DFT results

compound & space group & functional & result \\
\hline
Y2PtS & Cmcm & r²SCAN & cell volume per atom 22.0 Å³ per atom \\
SrCuScTe3 & Cmcm & r2SCAN+rVV10 & bulk modulus K 47 GPa \\
Sb$_{2}$SeSr$_{4}$ & I4/mmm & SCAN & computed E$_{g}$ (direct) 1.044 eV \\
Sc3Zn2In4 & C2/m & r²SCAN & CIELAB lightness L* 76; CIE a* 2; CIELAB b* 2; chroma in the CIE L*a*b* colour space 2 \\